Simulation summary

We ran PBEsol on Li$_{2}$MgSn (Fm$\bar{3}$m) and found that its unit cell volume (16 atoms) is 292.2 Å³ and its volume per atom is 18.27 Å³.

When Zr$_{2}$VCo$_{2}$Cu (P1) is calculated with PET-OMat-S (machine-learned potential), the cell volume is 176.6 Å³, the number of formula units Z is 2 and the volume per atom is 14.72 Å³.

We ran r²SCAN+rVV10 on C7H8AgN3O4 (P-1, No. 2) and found that its unit cell volume is 441.6 Å³ and its number of atoms in the cell is 46.

We ran PET-OMAD-S (machine-learned potential) on C15 Mg$_{2}$La and found that its conventional cell volume is 655.5 Å³ and its number of atoms in the cell is 24.

We ran r2SCAN on Sc3GaS (Pnma) and found that its unit cell volume is 397.2 Å³ and its number of formula units Z is 4.

We ran PBE+D3(BJ) on Ga$_{3}$Se$_{2}$S (Cm) and found that its unit cell volume is 566.6 Å³, its number of atoms in the cell is 24 and its volume per atom is 23.61 Å³.

We ran r2SCAN on Ca6SnPbO2 (Fm-3m) and found that its volume of the conventional unit cell (Z = 4) is 907.8 Å³ and its volume per atom is 22.69 Å³.

When hexagonal NiS is calculated with PBE, the unit cell volume is 53.47 Å³ and the number of atoms in the cell is 4.

We ran r2SCAN on Mg$_{8}$TiSi$_{3}$S$_{16}$ (Pm) and found that its unit-cell volume is 564.6 Å³, its number of atoms in the cell is 28 and its volume per atom is 20.17 Å³.

We ran r2SCAN on AuGa2 (Fm-3m) and found that its unit cell volume is 226.9 Å³ and its number of atoms in the cell is 12.

When Ge$_{5}$SeTe$_{4}$ (R3m) is calculated with PET-OMAD-S (machine-learned potential), the unit-cell volume (hexagonal axes, 30 atoms) is 840.1 Å³.

When NbRhSi (F-43m) is calculated with PBEsol, the volume of the unit cell is 199.5 Å³ and the number of formula units Z is 4.